According to r2SCAN meta-GGA, LuBC (Cmcm) has a cell volume V (Z = 4) of 142.6 Å³.
At the DFT (PBEsol) level, ZrSn2Ge3Se12 (P1) shows a cell volume V (Z = 1) of 505.6 Å³ and a volume per atom of 28.09 Å³.
At the DFT-LDA level, Sc4Se3SCl4 (Fmm2) shows a cell volume V of 1087 Å³ and a number of formula units Z of 4.
At the r2SCAN meta-GGA level, GaAu3U2 (C2/c) shows a cell volume V (Z = 4) of 498.5 Å³ and a volume per atom of 20.77 Å³.
According to HISS, NiAs-type scandium monotelluride has a cell volume V of 101.6 Å³, a number of atoms in the cell of 4 and a volume per atom of 25.39 Å³.
At the DFT (PBE) level, 3C-silicon carbide (F-43m) shows a cell volume V of 83.90 Å³ and a number of atoms in the cell of 8.
At the DFT (PBE) level, Os2RbO6 β-pyrochlore shows a cell volume V of 1058 Å³ and a number of atoms in the cell of 72.
At the DFT (PBEsol) level, Sn2HgMgAs3P (P1) shows a cell volume V of 216.2 Å³ and a number of formula units Z of 1.
At the HISS level, SrCuO6I (P312) shows a cell volume V of 119.8 Å³, a number of formula units Z of 1 and a volume per atom of 13.31 Å³.
According to DFT (PBEsol), CSiO4 (C2221) has a cell volume V (24 atoms) of 243.4 Å³ and a volume per atom of 10.14 Å³.
At the r2SCAN meta-GGA level, Zr8CO3 (C2/m) shows a cell volume V (Z = 2) of 393.6 Å³ and a volume per atom of 16.40 Å³.
At the r²SCAN+rVV10 level, La2GeI2 (P-3m1) shows a cell volume V (Z = 1) of 188.4 Å³.
According to r²SCAN+rVV10, C7H16N2O4S (P-1) has a cell volume V of 476.4 Å³ and a number of atoms in the cell of 60.
At the DFT (PBE) level, NaCl-type sodium iodide shows a cell volume V of 278.9 Å³ and a number of atoms in the cell of 8.
According to r2SCAN meta-GGA, Fe9Al2In (P-3m1) has a cell volume V (Z = 1) of 152.3 Å³.
According to r²SCAN+rVV10, Hg2ZnMnTe4 (I-42m) has a cell volume V of 513.1 Å³, a number of atoms in the cell of 16 and a volume per atom of 32.07 Å³.